Sc6GaAs2Se3 in C2/m by r2SCAN → electronic DOS at the Fermi energy 0.29 per eV per atom
hexagonal Y3NiAl3Ge2 (yttrium nickel aluminum germanide) in #189 by r2SCAN → square root of the c-axis mean-square displacement (MSD) of Y at 298 K 0.072 Å, u_rms of Y perpendicular to c at 298 K 0.073 Å, square root of the c-axis mean-square displacement (MSD) of Ni at 298 K 0.077 Å, u_rms of Ni perpendicular to c at 298 K 0.090 Å, square root of the c-axis mean-square displacement (MSD) of Al at 298 K 0.083 Å, u_rms of Al perpendicular to c at 298 K 0.083 Å
monoclinic Mn2Ca2C2N in #12 by r²SCAN + SOC → magnetocrystalline anisotropy K 0.95 MJ/m³, magnetic anisotropy energy (MAE) 0.27 meV per magnetic atom
Pb(111) on B-ended TaB2(0001) (aluminium diboride structure) by r²SCAN+rVV10 → work of separation 1.33 J/m², effective work of adhesion min(W_sep, 2γ_metal) 0.93 J/m², equilibrium wetting angle θeq 0 °, interlayer distance at the interface 2.56 Å